Ca2IrAlO6 in C2/m by HSE (remark: another spin order may be lower) → total spin moment per formula unit 2.0 μB
Mg2InC in P21/m, monoclinic by r²SCAN → total spin moment per formula unit 0.00 μB
RePtNiGa in F-43m by GGA-PBEsol (remark: not the ground state) → total spin moment per formula unit 0.00 μB
ErRhIn in P-62m, hexagonal by DFT-LDA (remark: 4f moments left out) → total spin moment per formula unit 0.00 μB
Ba2ZnSi2O7 in P-421m, tetragonal by r2SCAN+U → total spin moment per formula unit 0.00 μB
Ni3Cu in R-3m, rhombohedral by r²SCAN → total spin moment per formula unit 2.03 μB
FeGe2 in Fmmm, orthorhombic by HISS → total spin moment per formula unit 0.00 μB
K2ZnBe2Te4 in Pnma, orthorhombic by r2SCAN+rVV10 → total spin moment per formula unit 0.00 μB
FeRh2Sn in I4/mmm, tetragonal by HSE03 → total spin moment per formula unit 4.24 μB
UZrS4 in C2/m, monoclinic by r2SCAN+rVV10 → total spin moment per formula unit 2.00 μB
MgRhIn in P42/mmc by r²SCAN → total spin moment per formula unit 0.00 μB
Li3Pd2Be13 in P-6m2, hexagonal by GGA-PBEsol → total spin moment per formula unit 0.00 μB